DFT results

PBEsol gives CoPtNi2 [P4/mmm] a volume of the conventional unit cell (4 atoms) of 46.77 Å³ and a volume per atom of 11.69 Å³.
r²SCAN+rVV10 gives B₄Sb₃Zn [P1] a unit cell volume of 1261 Å³, a number of atoms in the cell of 72 and a volume per atom of 17.52 Å³.
PBE gives In₂O₆SnZn [P6̄m2] a volume of the unit cell of 132.6 Å³ and a number of atoms in the cell of 10.
PET-OMat-S (machine-learned potential) predicts that orthorhombic molybdenum monoboride has a conventional cell volume (8 atoms) of 83.06 Å³.
r2SCAN gives BiPt₁₀Y [Pmmm] a unit-cell volume (Z = 1) of 218.2 Å³ and a volume per atom of 18.18 Å³.
PBE predicts that ordered TiGe₀.₅Si₁.₅ [C2] has a cell volume (12 atoms) of 175.9 Å³ and a volume per atom of 14.66 Å³.
LDA predicts that PbSbTi₂Zr₂ [I4mm] has a conventional cell volume of 238.3 Å³ and a number of atoms in the cell of 12.
r2SCAN predicts that InLi₃Sb₂ [Ibam] has a unit cell volume of 582.0 Å³ and a number of atoms in the cell of 24.